GGA-PBEsol predicts that the (110) face of SrLa2 (I4/mmm) (thickness t = 7.9 Å) has an average DOS within approximately ±0.2 eV of the Fermi level of 1.642 states/eV per atom.
HSE predicts that the (010) surface of Zr2CoNi (P21/m) (8.0 Å film) has an average DOS within approximately ±0.2 eV of the Fermi level of 0.566 states/eV per atom.
GGA-PBEsol predicts that SrAgCuSi2 (I-4m2) has an average DOS within approximately ±0.2 eV of the Fermi level of 0.311 states/eV per atom, a Voigt–Reuss–Hill shear modulus of 51.72 GPa, a polycrystalline Young's modulus (Hill) of 130.1 GPa, an elastic tensor component C11 of 156.6 GPa, an elastic tensor component C12 of 35.69 GPa and an elastic tensor component C13 of 66.24 GPa.
optB86b-vdW predicts that Ca2Au2Ag3 (C2/m) has an average DOS within approximately ±0.2 eV of the Fermi level of 0.300 states/eV per atom.
r²SCAN gives Nb3Mo3PbGe (R3) (+2% uniaxial strain along [0001]) an average DOS within approximately ±0.2 eV of the Fermi level of 0.422 states/eV per atom, an energy difference ΔE with respect to the unstrained lattice of 4.411 meV per atom and a σ (uniaxial, tension positive) of 4.125 GPa.
HSE predicts that Sn3Te4 (R-3m) has an average DOS within approximately ±0.2 eV of the Fermi level of 0.183 states/eV per atom.
r²SCAN gives PdCuS2 (Pmna) an average DOS within approximately ±0.2 eV of the Fermi level of 0.280 states/eV per atom.
r²SCAN+SOC gives BaCdIn3 (I-4m2) (+2% uniaxial deformation along [100]) an average DOS within approximately ±0.2 eV of the Fermi level of 0.344 states/eV per atom.
GGA-PBEsol predicts that TiNi (Pmma) (on the lattice of TiPd) has an average DOS within approximately ±0.2 eV of the Fermi level of 1.212 states/eV per atom and a ⟨vF⟩ of 2.559 10⁵ m/s.
DFT-LDA predicts that MnAl4 (I4/m) has an average DOS within approximately ±0.2 eV of the Fermi level of 0.565 states/eV per atom, a spin polarization around the Fermi energy of -31.62 % and a maximum atom-resolved spin moment of 1.196 μ_B.
DFT-LDA predicts that BaCu4As2 (Cmmm) (under biaxial strain of +2.4% in the (100) plane, other dimensions fixed) has an average DOS within approximately ±0.2 eV of the Fermi level of 0.373 states/eV per atom.
GGA-PBEsol gives Ti4TaCu5 (P4/mmm) an average DOS within approximately ±0.2 eV of the Fermi level of 1.116 states/eV per atom.
r²SCAN gives NiSbO2 (C222_1) (+3% uniaxial deformation along [100], cell otherwise fixed) an average DOS within approximately ±0.2 eV of the Fermi level of 0.111 states/eV per atom, a spin polarization around the Fermi energy of -65.94 %, a maximum atom-resolved spin moment of 1.064 μ_B, an energy difference ΔE with respect to the unstrained lattice of 4.714 meV per atom and a σ (uniaxial, tension positive) of 3.567 GPa.
LAK gives Heusler MnCo2Ge (-0.8% uniaxial deformation along [111]) an average DOS within approximately ±0.2 eV of the Fermi level of 0.353 states/eV per atom, a ⟨vF⟩ of 5.299 10⁵ m/s, a spin polarization around the Fermi energy of 42.85 % and a maximum atom-resolved spin moment of 3.290 μ_B. Experimentally, unstrained MnCo2Ge (Fm-3m) has an ordered moment of 3.61 μB (for Mn, spin moment, neutron scattering).